DFT results

Within r²SCAN+U, CuMg30NiO32 (space group P4/mmm) is found to have an E_form of -2.91 eV per atom.
KNbO2 (space group #160) was studied in r2SCAN, where its G equals 91 GPa and its modulus of elasticity equals 227 GPa.
orthorhombic dibarium silicate (space group #62) was studied in r2SCAN, where its thermal expansion coefficient along the a axis at room temperature equals 7.9 ×10⁻⁶ K⁻¹, its αb (300 K) equals 29.0 ×10⁻⁶ K⁻¹ and its αc(300 K) equals 8.7 ×10⁻⁶ K⁻¹.
Within r²SCAN+rVV10, Y6Bi3SbAs2 (space group #12) is found to have an elastic stiffness C46 of -9.6 GPa.
Li_i in orthorhombic black elemental phosphorus (at the defect's most favorable μ limit) was studied in r²SCAN+rVV10 with HSE06 band edges, where its defect formation enthalpy with the Fermi energy at midgap equals 0.96 eV.
rhodonite (manganese(II) metasilicate) (space group #2) was studied in r²SCAN+U, where its net magnetic moment μ equals 0.20 Bohr magnetons per atom.
La2Mn2Si2N (space group #12) was studied in r2SCAN, where its V/N equals 18.8 Å³ per atom.
La2CoGa (space group Cmcm) was studied in r2SCAN, where its mean La Bader volume equals 24.8 Å³, its mean Co Bader volume equals 19.9 Å³ and its mean Ga Bader volume equals 29.9 Å³.
Within r2SCAN, La3Pt2Cu2Si4 (space group Immm) is found to have a σ_abs/V for a small spherical nanoparticle in water at λ = 400–700 nm of 19 μm²/μm³ and a σ_abs/V for a small spherical nanoparticle in water at λ = 700–1350 nm of 8.1 μm²/μm³.
SrMgCr(PO4)2 (space group #2) was studied in r²SCAN+U, where its density-of-states mass of conduction electrons equals 14 m_e, its effective density of states in the conduction band at room temperature equals 1.3e+21 cm⁻³, its CB1–CB2 separation within the CBM spin channel equals 0.43 eV, its mh equals 11 m_e, its effective hole mass for density of states calculations equals 12 m_e and its hole effective density of states (Nv) at room temperature equals 1e+21 cm⁻³.
Within r2SCAN, La3AgSiSe7 (space group #173) is found to have a G of 28.9 GPa, a modulus of elasticity of 74.0 GPa, a Poisson's ratio σ of 0.28, a theoretical density of 5.85 g/cm^3, a bulk modulus B of 56.2 GPa and a universal anisotropic index of 0.02.
Within r2SCAN, PbCd(SeO3)2 (space group #148) is found to have a mean Pb Bader volume of 22.8 Å³, a mean Cd Bader volume of 14.4 Å³, a mean Se Bader volume of 13.2 Å³ and a mean O Bader volume of 15.1 Å³.
TiCoZn (space group #63) was studied in HSE06, where its incompressibility equals 165 GPa.
Zr2Rh (space group #63) was studied in r2SCAN, where its partial DOS of Zr 4d states at EF per eV and Zr atom equals 0.81 and its partial DOS of Rh 4d states at EF per eV and Rh atom equals 0.37.
Ti3Co2 (space group #123) was studied in r2SCAN, where its σ_abs/V for a small spherical nanoparticle in water at λ = 400–700 nm equals 9.4 μm²/μm³ and its σ_abs/V for a small spherical nanoparticle in water at λ = 700–1350 nm equals 5.8 μm²/μm³.
Within r2SCAN, Na2Mg2FeH8 (space group #55) is found to have a pressure derivative of the band gap of 35.9 meV/GPa, a theoretical change in band gap per unit volumetric strain of -1.57 eV and a bulk modulus B of 43.9 GPa.